| crystal | symmetry | case | theory | result |
|---|---|---|---|---|
| Mg4In4Ga | I4/mmm | - | DFT (r2SCAN) | plasma frequency 7.25 eV; rms Fermi velocity 11.2 ×10⁵ m/s; resistivity times mean free path 11.1 ×10⁻¹⁶ Ω m²; lowest plasma frequency 7.14 eV; highest plasma frequency 7.47 eV; resistivity times mean free path along best axis 10.2 ×10⁻¹⁶ Ω m² |
| intermetallic TaNiPtCu | I-4m2 | - | DFT (r2SCAN) | reflectance (450 nm) 50 %; reflectance (550 nm) 54 %; reflectance (633 nm) 53 %; reflectance (650 nm) 52 % |
| lanthanum ruthenium germanide (La5RuGe3) | Pnma | spin-unpolarized | DFT (r2SCAN) | density 6.73 g/cm³; cohesive energy 4.98 eV/atom; states at Fermi level 0.369 per eV per atom |
| SF6 | P-3m1 | - | hybrid DFT (HSE06) | calculated band gap 9.19 eV |